Calculated properties

InCaRb2OF5 [I4mm, No. 107] | derived from HSE06, and from the study of self-trapping (r²SCAN, with the carrier's self-interaction removed), with any spin-orbit correction | theoretical electron polaron level relative to the valence band maximum, with any spin-orbit correction to E_g 1.53 eV